First-principles data

CaIrSi3 (I4mm) by r2SCAN → net magnetic moment 0.00 μB per formula unit
CsNiICl$_{2}$ (P4/mmm, no. 123) by r2SCAN+U+rVV10 → magnetic moment 0.00 μB/formula unit
Co2Se2ICl (Pmm2) by r2SCAN+rVV10 (remark: the magnetic order is undecided) → magnetic moment 0.00 μB/formula unit
Sc$_{2}$Mg$_{7}$N (P$\bar{3}$m1, no. 164) by r2SCAN → magnetic moment 0.00 μB/formula unit
Y$_{3}$Sb$_{5}$O$_{12}$ (I$\bar{4}$3m, no. 217) by r2SCAN → magnetic moment per formula unit 0.00 μB
LiY2C (P-3m1) by r2SCAN → net moment per formula unit 0.41 μB
LaRhGe (P4/nmm, no. 129) by r2SCAN+rVV10 → total spin moment 0.00 μB per formula unit
TiV$_{2}$Ir (Ama2, no. 40) by r2SCAN → total magnetic moment 0.00 μB/formula unit